Computed values

Task: estimate the r2SCAN+rVV10 result for amorphous aluminum yttrium silicon hafnium oxynitride (Y/(Al+Y+Si+Hf) = 0.24, Si/(Al+Y+Si+Hf) = 0.19, Hf/(Al+Y+Si+Hf) = 0.12, N/(N+O) = 0.19) (remark: a learned potential made the glass).
Answer: Cahill-Watson-Pohl minimum thermal conductivity at T = 300 K 1.1 W/mK, high-temperature k_min from the Cahill model 1.4 W/mK, longitudinal wave velocity 6.39 km s⁻¹ and transverse sound velocity 3.37 km s⁻¹

Task: estimate the HSE06 hybrid DFT result for orthorhombic Cu₂MgSiS₂Se₂ (space group Fmm2).
Answer: electron effective mass m* 0.23 m0

Task: estimate the r2SCAN+rVV10 result for the (0001) surface of Bi2Se (space group P-3m1) (ending in Bi over Bi and Bi).
Answer: workfunction 4.11 eV

Q: What does r2SCAN meta-GGA give for orthorhombic Pt₃Pd₄Ti (space group Immm)?
A: The electric field gradient (EFG) Vzz at titanium nuclei is 1.24 ×10²¹ V/m², the η of the EFG at Ti is 0.12, the modulus of the titanium nuclear quadrupole coupling e²Qq/h is 7.42 MHz and the position of the highest-frequency peak in the titanium NQR spectrum is 1.59 MHz.